Computed values

Crystal & Symmetry & System & Functional & Effective mass of electrons [mₑ] \\
\hline
MoSeS & P-6m2 & - & r2SCAN+rVV10 & 0.64 \\
CrO6PuRb & P21 & - & DFT (r2SCAN) & 11.00 \\
K2O9Si4 & P-1 & - & DFT (r2SCAN) & 0.55 \\
BeO & Fm-3m & - & hybrid DFT (HSE06) & 0.43 \\
C19H12CoN4O4 & Cc & - & r2SCAN+rVV10 & 3.70 \\
Ge2Li4MgS7 & Cc & - & DFT (r2SCAN) & 1.70 \\
X2-Lu2O5Si & - & - & DFT (r2SCAN) & 0.48 \\
FrHoCdSe3 & Cmcm & - & r2SCAN+rVV10 & 0.26 \\
CsLiWO4 & Cc & - & DFT (r2SCAN) & 0.61 \\
GeClBr & C2/m & - & rev-vdW-DF2 & 0.44 \\
Ga4Se3Te & P63mc & uniaxial strain ε = +1% along [1-100] & r2SCAN+D4 & 0.12 \\
CsOH·3H2O & P21/c & - & r2SCAN+rVV10 & 0.47 \\